La$_{3}$Si$_{2}$O$_{8}$F [C2/c], at 300 K by r²SCAN → Λ$_{median}$ of heat-carrying phonons 25 nm, median v$_{g}$ of heat-carrying phonons 2.7 km s⁻¹, median lifetime of heat-carrying phonons 7.1 ps